Computed values

formula  space group  theory  result
cubic Hg3GaN  Pm-3m, no. 221  GGA-PBEsol  cell volume 102.9 Å³; number of atoms in the cell 5
Zr4GaSnC2  P-6m2  GGA-PBEsol  cell volume (Z = 1) 136.8 Å³; volume per atom 17.10 Å³
MgS  F-43m  r²SCAN  cell volume (8 atoms) 180.6 Å³
tetragonal Ba2Au4InSi3  P-4m2, no. 115  HSE06  cell volume 223.8 Å³; number of atoms in the cell 10
rhombohedral LiScZr2O6  R3, no. 146  vdW-DF  cell volume (hexagonal axes) 376.1 Å³; number of atoms in the cell 30
LaRhIn2  Cmcm  r²SCAN+rVV10  cell volume 365.8 Å³; number of formula units Z 4; volume per atom 22.86 Å³
orthorhombic NiIn5  Pmma, no. 51  WC  cell volume (Z = 2) 264.6 Å³; volume per atom 22.05 Å³
tetragonal YSi3  I4/mmm, no. 139  r²SCAN  cell volume (Z = 8) 565.1 Å³